First-principles data

crystal  space group  method  unit cell volume (hexagonal axes, 24 atoms) [Å³]  volume per atom [Å³]
La4Cd3Tl intermetallic  No. 166  r2SCAN  737.0  30.71